Simulation summary

| Formula | Symmetry | Case | Theory | Result |
|---|---|---|---|---|
| Y5Mn2Te2 | Cmcm, No. 63 | - | r2SCAN+rVV10 | minimum Mn–Mn interatomic distance 2.44 Å; shortest Y–Mn bond length 3.01 Å; shortest Y–Te bond length 3.16 Å |
| IrAl7 | Cmmm | - | HSE06 | atomic volume 15.1 Å^3/atom |
| Nb4Rh5Ga | Pmmm, No. 47 | - | r2SCAN | ratio of absorption cross-section to particle volume for a small sphere suspended in water at wavelengths of 400 to 700 nm 11 μm²/μm³; ratio of absorption cross-section to particle volume for a small sphere suspended in water at wavelengths of 700 to 1350 nm 4.4 μm²/μm³ |
| LT-zirconium molybdate | - | holes in the valence band | r2SCAN with spin–orbit coupling | absolute Seebeck coefficient S(T = 300 K) at doping level N = 1e+18 cm⁻³ 708 μV/K; absolute Seebeck coefficient S(T = 300 K) at doping level N = 1e+19 cm⁻³ 510 μV/K; absolute Seebeck coefficient S(T = 300 K) at doping level N = 1e+20 cm⁻³ 313 μV/K; absolute Seebeck coefficient S(T = 300 K) at doping level N = 1e+21 cm⁻³ 133 μV/K |
| Ca2CrWO6 | P-1, No. 2 | - | r2SCAN+U | hull distance 42 meV per atom; crystallographic density D_x 5.98 g/cc |
| Ag2YGaSe4 | I-4, No. 82 | - | PBEsol | arithmetic mean of the Voigt and Reuss shear moduli 8.12 GPa; VRH Young's modulus 23.22 GPa; elastic constant C11 59.45 GPa; elastic constant C12 49.83 GPa; elastic constant C13 52.04 GPa |
| Fr4CdBi2 | R-3m, No. 166 | - | r2SCAN shifted to the HSE06 gap with spin–orbit coupling | refractive index n (λ → ∞) 2.67; optical dielectric constant 7.15; real part of the complex refractive index at 589 nm 3.18; long-wavelength Δn 0.501; birefringence (λ = 589 nm) 1.135; direct-transition absorption onset at α = 1 × 10⁴ cm⁻¹ 1.05 eV |
| La2IrCu | P4/mmm | - | r2SCAN | V_zz(La) 0.36 ×10²¹ V/m²; asymmetry parameter η of the La EFG tensor 0.00; La quadrupolar coupling constant C_Q (absolute value) 1.80 MHz; highest NQR transition frequency for La 0.386 MHz; V_zz(Cu) 0.51 ×10²¹ V/m²; asymmetry parameter η of the Cu EFG tensor 0.00 |
| wurtzite gallium nitride | P63mc, No. 186 | defect pair of a carbon-on-nitrogen substitution and a calcium-on-gallium substitution | HSE06 | metastable E(0/−1) - E_VBM 0.56 eV; metastable E_CBM - E(0/−1) 2.64 eV |
| Cs3Rb2NpO6 | C2/m, No. 12 | - | r2SCAN | n-type DOS effective mass 35 mₑ; effective conduction band density of states (300 K) 5.2e+21 cm⁻³; energy difference between the first and second conduction bands 0.89 eV; effective mass of a hole (m*_h) 2.7 mₑ; hole DOS mass m_dh 5.7 mₑ; effective density of states in the valence band at 300 K 3.4e+20 cm⁻³ |
| C3H10HgI3N | P21/c | - | r2SCAN+rVV10 | electron effective mass m_e* along the b direction 0.34 mₑ; conduction-band effective mass at 9° from the normal to the (001) plane 0.61 mₑ; electron effective mass at 9° from the a axis 1.4 mₑ |
| CaLa2SiN | P4/mmm, No. 123 | - | PET-MAD-S 1.6 (machine-learned potential) | formation enthalpy -0.95 eV/atom |